Calculated properties

r2SCAN+rVV10 run on Br5 Ca2 Li1 [Cmcm, #63] finished: m*_h,∥c = 0.50 m_e, hole mass along the a-axis = 13 m_e, hole effective mass along the b axis = 13 m_e